First-principles data

Formula, Space group, Case, Method, Substitution energy E_sub [eV]
Ta2CoSi2, C2/m, "Ni-for-Co substitution, site fraction 1/6", r2SCAN, -0.22
SnSi5, P1, "Ga-for-Si substitution (site 8 of 10), site fraction 1/30", PET-OMAD-S (machine-learned potential), 0.02